[r²SCAN+U] FePdF6 in C2/c (remark: the magnetic order is undecided): net magnetization = 0.00 Bohr magnetons per atom
[r²SCAN] Ca2CdP2 in Cmc2_1, no. 36, at T = 600 K: median MFP of heat-carrying phonons = 20 nm, median group velocity of heat-carrying phonons = 2.7 km/s, median lifetime of heat-carrying phonons = 6.2 ps
[DFT-LDA] BaSr3SeTe3 in Amm2, no. 38, biaxially strained by -2% in the (010) plane: hole effective mass (harmonic mean over directions) = 0.364 m_0
[r²SCAN+rVV10] Tl2CrZr2Se6 in C2/m, no. 12: hull distance = 26 meV/atom, cohesive energy = 4.44 eV/atom, mass per unit volume = 6.30 g/cc, formation energy per atom including spin-orbit coupling = -1.085 eV/atom
[r²SCAN+rVV10] C12H10N2O3 in P-1, no. 2: N 2p electron count per atom (filled states) = 2.5, band center ε_2p − E_VBM of occupied N states = -6.63 eV
[HSE] CsRbAsP2 in Fmmm, no. 69: calculated minimum direct band gap = 1.24 eV, calculated SOC-corrected band gap = 1.21 eV
[r²SCAN] MgTlF3 fluoroperovskite: atomic volume = 13.6 A^3/atom
[r²SCAN] Ca2Rh4SbAs3 in P-4m2, no. 115: CIELAB lightness L* = 75, CIELAB red-green coordinate a* = 2, CIELAB b* (+ yellow, − blue) = 10, CIE 1976 a,b chroma = 10
[r²SCAN] γ-CuTi-type TiAg: Ti–Ti nearest-neighbor distance = 2.79 Å, Ag–Ag nearest-neighbor distance = 2.90 Å
[r²SCAN+rVV10] SrNb4O6(001) [P4/mmm]/BaO(100) [Fm-3m]: shortest interatomic distance across the interface = 2.20 Å, interfacial dipole = 2.35 eV
[r²SCAN] Rh2AgZn3 in P4/mmm, no. 123: plasma energy ħω_p = 5.36 eV, square root of the mean-square Fermi velocity = 8.18 ×10⁵ m/s, figure of merit ρ_0λ = 14.5 ×10⁻¹⁶ Ω m², lowest plasma frequency ω_p = 4.61 eV, maximum Drude plasma frequency = 5.69 eV, product of resistivity and electron mean free path along the most favourable axis = 12.4 ×10⁻¹⁶ Ω m²
[HSE] Mg4Se3S in Pmn2_1, no. 31, interstitial Mg (Mg_i) (remark: further charges may be stable): E(2+/+) - E_VBM = 3.15 eV, E_CBM - E(2+/+) = 0.72 eV
[HSE] ordered ferroelectric HfZrO4 in Pc, no. 7, Br_i migration, charge state -1 (remark: In r2SCAN a form with the displaced host atom further from the guest, or the host further rearranged, lies up to 0.6 eV below the lowest compact form): ΔE_m ([1 0 0] direction) = 1.13 eV
[r²SCAN] V2Pd3 in I4/mmm, no. 139: Weiss constant θ = -783 K
[HSE] VS in C2/m, no. 12: calculated energy band gap = 2.20 eV
[r²SCAN+rVV10] AuSnF6 in P-1: hull distance = 29 meV/atom, cohesive energy = 3.61 eV/atom, mass per unit volume = 6.25 g/cc, formation energy per atom including spin-orbit coupling = -2.030 eV/atom